Simulation summary

- Ti(SeO₃)₂ (P2₁/c): r²SCAN energy above hull (E_hull) 0.0 meV/atom, E_coh 4.61 eV/atom, D_calc 3.94 g cm⁻³